First-principles data

formula & space group & system & functional & result \\
\hline
cubic Cd3Nb & Pm-3m, No. 221 & - & DFT-PBEsol & lowest optical-branch frequency at the BZ center (negative for an imaginary mode) 110.0 cm⁻¹; average linear thermal expansion coefficient at 300 K 11.94 ppm/°C; mean Gruneisen parameter ⟨γ⟩ (300 K) 1.889; isobaric heat capacity C_p at T = 300 K 99.68 J/(mol K); entropy (298.15 K) 156.80 J/(mol K) \\
MAX-phase GaNb2C & - & +1.2% (11-20) biaxial strain & PBEsol+DMFT & Sommerfeld constant 4.536 mJ/(mol K²) \\
monoclinic InAu2Ag2 & C2/m, No. 12 & - & DFT-r2SCAN & E_above_hull 26 meV atom⁻¹; cohesive energy per atom 3.12 eV/atom; density of states at the Fermi energy 0.26 per eV per atom; bare Sommerfeld coefficient 3.10 mJ/(mol K²); theoretical density 13.26 g/cm³; spin-orbit-corrected formation energy per atom -0.125 eV/atom \\
rhombohedral Zn2PtMg4 & R-3m, No. 166 & - & DFT-r2SCAN & E_above_hull 109 meV atom⁻¹; cohesive energy per atom 2.53 eV/atom; density of states at the Fermi energy 0.27 per eV per atom; bare Sommerfeld coefficient 4.48 mJ/(mol K²); theoretical density 5.50 g/cm³; spin-orbit-corrected formation energy per atom -0.307 eV/atom \\
trigonal Ga3Sr3Ge2SbO14 & P321, No. 150 & - & DFT-r2SCAN & vib. entropy (50 K) 37 J/(mol K); vib. entropy (100 K) 133 J/(mol K); vib. entropy (200 K) 322 J/(mol K); vib. entropy (298 K) 478 J/(mol K); vib. entropy (600 K) 819 J/(mol K); vib. entropy (1000 K) 1097 J/(mol K) \\
monoclinic Ga3Zn2Ba2 & C2/m, No. 12 & - & DFT-r2SCAN & E_above_hull 87 meV atom⁻¹; cohesive energy per atom 2.60 eV/atom; density of states at the Fermi energy 0.56 per eV per atom; bare Sommerfeld coefficient 9.17 mJ/(mol K²); theoretical density 5.44 g/cm³ \\
rhombohedral Sn6Co7Ti4 & R-3m, No. 166 & - & DFT-r2SCAN & E_above_hull 258 meV atom⁻¹; cohesive energy per atom 4.27 eV/atom; density of states at the Fermi energy 0.44 per eV per atom; bare Sommerfeld coefficient 17.7 mJ/(mol K²); theoretical density 8.04 g/cm³; spin-orbit-corrected formation energy per atom -0.072 eV/atom \\
trigonal NiMn5Si6 & P3, No. 143 & double counting: fixed, bands: r2scan, kelvin: 600 & r²SCAN+DMFT at 600 K with a fixed double counting & DMFT magnetic-ion character of the band-edge states (lesser of the two edge values, 0 if there is no gap or a broad band defines it) 0.00 %; electronic heat capacity coefficient by DMFT 56 mJ/(mol K²) \\
V12Sn3Sb & Pmmm & - & DFT-r2SCAN & E_above_hull 16 meV atom⁻¹; cohesive energy per atom 4.44 eV/atom; density of states at the Fermi energy 0.61 per eV per atom; bare Sommerfeld coefficient 23.0 mJ/(mol K²); theoretical density 7.33 g/cm³; spin-orbit-corrected formation energy per atom -0.163 eV/atom \\
orthorhombic Ga3TiZr4 & Pmm2, No. 25 & - & DFT-r2SCAN & E_above_hull 112 meV atom⁻¹; cohesive energy per atom 4.97 eV/atom; density of states at the Fermi energy 0.82 per eV per atom; bare Sommerfeld coefficient 15.44 mJ/(mol K²); theoretical density 6.58 g/cm³ \\
tetragonal YTe2 & P4/nmm, No. 129 & - & r²SCAN+rVV10 & molar heat capacity at constant volume at 50 K 39.3 J/(mol K); molar heat capacity at constant volume at 100 K 61.8 J/(mol K); molar heat capacity at constant volume at 200 K 71.1 J/(mol K); molar heat capacity at constant volume at 298 K 73.2 J/(mol K); molar heat capacity at constant volume at 600 K 74.4 J/(mol K); molar heat capacity at constant volume at 1000 K 74.7 J/(mol K) \\
Ti4Ni2Al5 & P2/m & - & DFT-r2SCAN & E_above_hull 104 meV atom⁻¹; cohesive energy per atom 4.62 eV/atom; density of states at the Fermi energy 0.51 per eV per atom; bare Sommerfeld coefficient 13.2 mJ/(mol K²); theoretical density 4.37 g/cm³ \\